First-principles data

| formula | symmetry | theory | result |
|---|---|---|---|
| Ti4N | Cmmm | r2SCAN | cell volume V (10 atoms) 145.8 Å³; volume per atom 14.58 Å³ |
| Mg2CdNd | Fm-3m | HSE06 | cell volume V (Z = 4) 408.4 Å³ |
| monoclinic RbIn3Mo12Se5S7 | Pm, monoclinic | r2SCAN+rVV10 | cell volume V (Z = 1) 597.8 Å³; volume per atom 21.35 Å³ |
| WMoN2 | P63/mmc | LDA | cell volume V 78.29 Å³; number of formula units Z 2; volume per atom 9.787 Å³ |
| monoclinic Sc2Sn2O5 | P21/c, monoclinic | r2SCAN+rVV10 | cell volume V (Z = 8) 1056 Å³ |
| monoclinic Mg3PI3 | Pm, monoclinic | LDA | cell volume V 225.4 Å³; number of atoms in the cell 7 |
| hexagonal Lu6FeSn2 | P-62m, hexagonal | r2SCAN | cell volume V (Z = 1) 229.0 Å³; volume per atom 25.44 Å³ |
| Hg4SSe3 | Amm2 | PBEsol | cell volume V 449.5 Å³; number of formula units Z 2; volume per atom 28.10 Å³ |
| β-molybdenum disilicide | P6222, hexagonal | MS0 | cell volume V 119.7 Å³; number of atoms in the cell 9 |
| tetragonal AgBiOS | P4/nmm, tetragonal | HSE06+D3 | cell volume V 139.2 Å³; number of formula units Z 2 |
| TiFe | Pm-3m | PBE0 | cell volume V 28.94 Å³; number of atoms in the cell 2 |
| orthorhombic Ca11AlP9 | Iba2, orthorhombic | r2SCAN | cell volume V (84 atoms) 1920 Å³; volume per atom 22.86 Å³ |
| rhombohedral GeSb2S4 | R3m, rhombohedral | r2SCAN+rVV10 | cell volume V (hexagonal axes, Z = 3) 488.8 Å³ |
| tetragonal ZrNb2Mo | P4/mmm, tetragonal | PET-OMat-S (machine-learned potential) | cell volume V (4 atoms) 75.07 Å³ |
| orthorhombic Fe2CoPd | Pmmm, orthorhombic | PBE | cell volume V (4 atoms) 50.85 Å³; volume per atom 12.71 Å³ |
| V4Ga2C | Fd-3m | r2SCAN | cell volume V 1384 Å³; number of formula units Z 16 |